Calculated properties

According to r²SCAN, CuAl2Si2As5(211) (space group C2) has a surface energy of 0.8 J/m2.
According to r²SCAN+U, Li2MnP4O12 (space group Pnma) has a mean Bader charge (Li) of 0.92 e, a mean Bader charge (Mn) of 1.65 e, a mean Bader charge (P) of 3.88 e and a mean Bader charge (O) of -1.59 e.
According to HSE06, YIn(AsO4)2 (space group I-4m2) has a calculated band gap of 4.5 eV.
At the r²SCAN+U+rVV10 level, Cs3MoBr6 (space group P21/c) shows a Neel temperature of 0.89 K, a mean field temperature of 1.3 K, a Curie Weiss temperature of -1.9 K and a magnon bandwidth of 0.27 meV.
According to r²SCAN+rVV10, AgRuF7 (space group P21/c) has an electron effective mass of 2.90 m_e.
At the PBEsol level, TlSrBr3 (space group R3c) shows a mean electronic relative permittivity of 3.526, a long-wavelength refractive index (mean over directions) of 1.878 and a birefringence (extraordinary less ordinary index) of -0.033.
At the r²SCAN+D3(BJ)-ATM level, a neutral Cu interstitial defect in Ba2ZrGeO6 (space group Fm-3m) (40-atom cell) (remark: doubtful) shows a net spin moment of the cell of 0.333 μB and a largest spin moment on one atom of 0.047 μB.
At the PBEsol+D3(BJ) level, AuZn5 (space group P-62m) shows a density of states within about 0.4 eV of the Fermi level of 0.168 states/eV per atom.
According to LDA, Sr3Ca3HfO8 (space group C2/m) has an electron effective mass of 0.66 m_e.
According to r²SCAN with HSE06 band edges, Cu vacancy in AgCuHgSiSe4 (space group I-4) has a transition level above valence band (0/-1) of 0.04 eV and a transition level below conduction band (0/-1) of 0.81 eV.
At the r²SCAN level, La3SnC (space group P-1) shows a volume of 29 Å³/atom.
According to r²SCAN+U, Zn4Ni5Te3O18 (space group C2/c) has a mean Bader basin volume (Zn) of 9.8 Å³, a mean Bader basin volume (Ni) of 9.0 Å³, a mean Bader basin volume (Te) of 8.6 Å³ and a mean Bader basin volume (O) of 12.1 Å³.